First-principles data

MgMnPt4Al2 [R-3m]; r2SCAN meta-GGA; fractional change in magnetic moment per fractional change in volume: 0.27; incompressibility K: 178 GPa
ScZrIn [P6_3/mmc]; r2SCAN meta-GGA; fractional change in magnetic moment per fractional change in volume: 1.17; incompressibility K: 83.8 GPa
Sr2MnTaO6 [P2_1/c]; r²SCAN+U; fractional change in magnetic moment per fractional change in volume: 0.21; incompressibility K: 155 GPa
VW2Te2Se4 [P3m1]; r²SCAN+rVV10; fractional change in magnetic moment per fractional change in volume: 0.66; incompressibility K: 32.4 GPa
Mn2CoZn [P4mm]; r2SCAN meta-GGA; fractional change in magnetic moment per fractional change in volume: 0.69; incompressibility K: 108 GPa
V2CoAl [I4/mmm]; r2SCAN meta-GGA; fractional change in magnetic moment per fractional change in volume: 2.92; incompressibility K: 180 GPa
FeRhP6 [C2/m]; r2SCAN meta-GGA; fractional change in magnetic moment per fractional change in volume: 5.30; incompressibility K: 139 GPa
full-Heusler Co2VSn; r2SCAN meta-GGA; fractional change in magnetic moment per fractional change in volume: 0.25; incompressibility K: 191 GPa
Heusler Ni2MnSn [Fm-3m]; r2SCAN meta-GGA; fractional change in magnetic moment per fractional change in volume: 0.43; incompressibility K: 152 GPa
Zr2MnGa8 [P4/mmm]; r2SCAN meta-GGA; fractional change in magnetic moment per fractional change in volume: 1.79; incompressibility K: 99.5 GPa
NiPt5Sb [P4/mmm]; r2SCAN meta-GGA; fractional change in magnetic moment per fractional change in volume: 2.17; incompressibility K: 198 GPa
Mn4Ni4GeSi3 [Pm]; r2SCAN meta-GGA; fractional change in magnetic moment per fractional change in volume: 0.76; incompressibility K: 146 GPa
BaInO3 [Pm-3m]; r2SCAN meta-GGA; fractional change in magnetic moment per fractional change in volume: 0.23; incompressibility K: 117 GPa
MnAu6Ge [I4/mmm]; r2SCAN meta-GGA; fractional change in magnetic moment per fractional change in volume: 0.31; incompressibility K: 114 GPa
YCu3O4 [Pm-3n]; r2SCAN meta-GGA; fractional change in magnetic moment per fractional change in volume: 0.69; incompressibility K: 179 GPa
Zr6FeP2 [P-62m]; r2SCAN meta-GGA; fractional change in magnetic moment per fractional change in volume: 3.35; incompressibility K: 123 GPa